Calculated properties

In₄Te₃(100) covered by SmSI(0001) by r²SCAN+rVV10 => work of separation 0.254 J m-2, smallest cross-interface atomic separation 3.31 Å, interface dipole -0.307 eV
BaAl₂O₄(0001) covered by TiW(111) [bcc (111)] by r²SCAN+rVV10 (remark: this method failed a lab check: work of separation) => work of separation 2.65 J m-2
InSe(0001) [P6̄m2] covered by Bi₄O₇(010) by r²SCAN+rVV10 => work of separation 0.219 J m-2, smallest cross-interface atomic separation 3.45 Å, interface dipole -0.138 eV
CdZnTe₂(001) [zincblende (100)] covered by HfIr₃(100) by r²SCAN+rVV10 (remark: this method failed a lab check: work of separation) => work of separation 2.53 J m-2